{"compound": "PaTm3Tl3S8", "space_group": "R-3m, #166", "method": "r²SCAN+rVV10", "Pa-site m_spin magnitude (incl. SOC, excl. 4f moments) [μB]": 0.85}